{"formula": "AlGaP2", "sg": "P-4m2", "xc": "PET-OMAD-S (machine-learned potential)", "transverse acoustic velocity vT in polycrystalline form [km s⁻¹]": 3.670, "θD from elastic constants [K]": 445.8}